{"formula": "CuAlOSe", "sg": "P4/nmm, tetragonal", "xc": "r2SCAN+rVV10", "cell volume [Å³]": 107.4, "number of formula units Z": 2}
{"formula": "RuSi2", "sg": "Fm-3m", "xc": "DFT-PBE", "conventional cell volume (Z = 4) [Å³]": 182.9, "volume per atom [Å³]": 15.24}
{"formula": "TiBr2I2", "sg": "Cmmm, orthorhombic", "xc": "rev-vdW-DF2", "cell volume [Å³]": 319.6, "number of atoms in the cell": 10}
{"formula": "SrY2ZrN4", "sg": "Cmmm, orthorhombic", "xc": "DFT (r2SCAN)", "unit cell volume [Å³]": 233.9, "number of formula units Z": 2}
{"formula": "YSc2Al2Sb5", "sg": "R3m, rhombohedral", "xc": "DFT-PBE", "conventional cell volume (hexagonal axes) [Å³]": 774.7, "number of formula units Z": 3}
{"formula": "YRu2Si2", "sg": "P4/nmm, tetragonal", "xc": "DFT (r2SCAN)", "unit cell volume [Å³]": 165.6, "number of atoms in the cell": 10, "volume per atom [Å³]": 16.56}
{"formula": "Rh7Ga", "sg": "Fm-3m, cubic", "xc": "GFN1-xTB (tight binding)", "conventional cell volume [Å³]": 435.0, "number of atoms in the cell": 32}
{"formula": "Fe5Sb3As", "sg": "Imm2, orthorhombic", "xc": "PET-OMat-S (machine-learned potential)", "cell volume V [Å³]": 288.7, "number of atoms in the cell": 18}
{"formula": "Al3PAsSb", "sg": "P3m1, trigonal", "xc": "DFT-PBE", "cell volume (Z = 1) [Å³]": 148.0, "volume per atom [Å³]": 24.67}
{"formula": "MgGa2SnAs4", "sg": "I-42m, tetragonal", "xc": "hybrid DFT (HSE06)", "cell volume (16 atoms) [Å³]": 401.9}
{"formula": "MgInGa4S8", "sg": "F-43m, cubic", "xc": "DFT (r2SCAN)", "volume of the conventional unit cell (Z = 4) [Å³]": 1123}
{"formula": "SrIrPd2Al4", "sg": "R-3m, rhombohedral", "xc": "DFT (r2SCAN)", "unit cell volume (hexagonal axes, Z = 3) [Å³]": 450.2}